At the r²SCAN level, CuSeO4·H2O (space group P-1, No. 2) (temperature: 300 K) shows a median phonon group velocity (heat-carrying modes, κ_max direction) of 2.0 km/s and a τ_median of heat carriers along the axis of largest κ of 6.3 ps.

At the r²SCAN level, SiO2 (space group I-43m, No. 217) (temperature: 300 K) shows a median velocity of the phonons responsible for heat conduction of 4.1 km/s.

According to r²SCAN, B19 VPt (space group Pmma, No. 51) (temperature: 600 K) has a v_median of heat carriers along the axis of smallest κ of 1.9 km/s and a median lifetime of phonons carrying heat along the worst-conducting direction of 13 ps.

According to r²SCAN, La2Ta2O7F2 (space group C2/m, No. 12) (temperature: 300 K) has a v_median of heat carriers along the axis of smallest κ of 1.7 km/s and a median lifetime of phonons carrying heat along the worst-conducting direction of 12 ps.

According to r2SCAN+rVV10, CrSbSe4 (space group C2/m, No. 12) (temperature: 300 K) has a median phonon group velocity (heat-carrying modes, κ_max direction) of 2.1 km/s and a τ_median of heat carriers along the axis of largest κ of 23 ps.

At the r²SCAN level, KBePO4 (space group Pna2_1, No. 33) (temperature: 300 K) shows a v_median of heat carriers along the axis of smallest κ of 1.3 km/s.

At the r2SCAN+rVV10 level, YAsS4 (space group P-1, No. 2) (temperature: 300 K) shows a v_median of heat carriers along the axis of smallest κ of 1.1 km/s and a median lifetime of phonons carrying heat along the worst-conducting direction of 22 ps.

According to r2SCAN+rVV10, Mn2PtSe6 (space group C2/m, No. 12) (temperature: 600 K) has a median phonon group velocity (heat-carrying modes, κ_max direction) of 1.9 km/s and a τ_median of heat carriers along the axis of largest κ of 13 ps.

According to r2SCAN+rVV10, ZrGeTeSe3 (space group Cmc2_1, No. 36) (temperature: 600 K) has a median phonon group velocity (heat-carrying modes, κ_max direction) of 1.7 km/s and a τ_median of heat carriers along the axis of largest κ of 9.9 ps.

At the r²SCAN level, BaCuTe2O7 (space group Ama2) (at 300 K) shows a v_median of heat carriers along the axis of smallest κ of 1.8 km/s and a median lifetime of phonons carrying heat along the worst-conducting direction of 26 ps.

According to r²SCAN, BaGe4O9 (space group P321, No. 150) (temperature: 600 K) has a median phonon group velocity (heat-carrying modes, κ_max direction) of 1.7 km/s and a τ_median of heat carriers along the axis of largest κ of 3.6 ps.

At the r2SCAN+rVV10 level, RbSb2 (space group C2/m, No. 12) (temperature: 600 K) shows a v_median of heat carriers along the axis of smallest κ of 0.87 km/s and a median lifetime of phonons carrying heat along the worst-conducting direction of 3.8 ps.

At the r2SCAN+rVV10 level, Cs2MnSe2 (space group Ibam) (at 300 K) shows a median phonon group velocity (heat-carrying modes, κ_max direction) of 1.2 km/s and a τ_median of heat carriers along the axis of largest κ of 5.2 ps.

According to r²SCAN, β′-MoO3 (temperature: 300 K) has a median phonon group velocity (heat-carrying modes, κ_max direction) of 2.8 km/s and a τ_median of heat carriers along the axis of largest κ of 2.4 ps.